DFT results

| Formula | Symmetry | Functional | Result |
|---|---|---|---|
| CdMg3Se4 | Cmmm | r²SCAN | conventional cell volume (16 atoms) 338.3 Å³ |
| CuGaO2 (copper(I) gallium oxide) | P3m1 | SevenNet-0 (machine-learned potential) | conventional cell volume 49.23 Å³; number of atoms in the cell 4; volume per atom 12.31 Å³ |
| Nb2YC3 | P6_3/mmc | r²SCAN | conventional cell volume (12 atoms) 153.5 Å³; volume per atom 12.79 Å³ |
| ScZr3Mg3 | Cmcm | SOGGA11 | conventional cell volume (Z = 4) 680.5 Å³ |
| Cu2Gd2S5 | P4_2/m | r²SCAN | conventional cell volume 368.9 Å³; number of formula units Z 2 |
| K4O12Cl | Im-3 | r²SCAN | conventional cell volume (Z = 2) 583.8 Å³; volume per atom 17.17 Å³ |
| Cr (elemental chromium) | Im-3m | PET-OMat-S (machine-learned potential) | conventional cell volume 23.15 Å³; number of atoms in the cell 2 |
| CoIr3 | I4/mmm | r²SCAN | conventional cell volume 108.5 Å³; number of formula units Z 2; volume per atom 13.56 Å³ |
| half-Heusler CoNbSb | - | PET-OMAD-S (machine-learned potential) | conventional cell volume 205.7 Å³; number of formula units Z 4; volume per atom 17.14 Å³ |
| Sr3MgO | Pm-3m | PET-OMAD-S (machine-learned potential) | conventional cell volume 142.9 Å³; number of atoms in the cell 5; volume per atom 28.58 Å³ |
| Zn4Pb3Te7 | Cm | PET-OMAD-S (machine-learned potential) | conventional cell volume (Z = 2) 948.2 Å³; volume per atom 33.87 Å³ |
| Cu2SrO2 | I4_1/amd | GGA-PBE | conventional cell volume 303.9 Å³; number of atoms in the cell 20; volume per atom 15.20 Å³ |
| Cu2KSb2 | C2/m | r²SCAN | conventional cell volume 229.2 Å³; number of atoms in the cell 10 |
| ZnCs2H4 | Pnma | r²SCAN | conventional cell volume (28 atoms) 598.1 Å³ |
| La2Ru2Ir2AsP3 | C2 | r2SCAN+SOC | conventional cell volume (20 atoms) 367.4 Å³ |
| Cd5SSeTe3 | R3m | PET-OMat-S (machine-learned potential) | conventional cell volume (hexagonal axes) 986.1 Å³; number of formula units Z 3 |
| Cu2LaSiAs | I4mm | r2SCAN+SOC | conventional cell volume (10 atoms) 177.0 Å³; volume per atom 17.70 Å³ |
| AlPb2SbO6 | Fm-3m | r2SCAN+rVV10 | conventional cell volume 476.4 Å³; number of formula units Z 4; volume per atom 11.91 Å³ |
| NaKRbAs | P6_3mc | MS-PBEl | conventional cell volume 290.5 Å³; number of atoms in the cell 8 |
| Ni5MgLiSb2 | P3m1 | r²SCAN | conventional cell volume 119.3 Å³; number of atoms in the cell 9 |
| Sc6Lu2SbAs7 | Imm2 | SevenNet-l3i5 (machine-learned potential) | conventional cell volume 703.6 Å³; number of formula units Z 2 |
| Nb2Zr2Si3 | C2/m | HSE | conventional cell volume 249.6 Å³; number of formula units Z 2 |
| PtZnGe4N4 | P42/mcm | r²SCAN | conventional cell volume 623.2 Å³; number of formula units Z 2; volume per atom 31.16 Å³ |
| Ta2HfVN4 | P4mm | MACE-MPA-0 (machine-learned potential) | conventional cell volume 85.10 Å³; number of atoms in the cell 8; volume per atom 10.64 Å³ |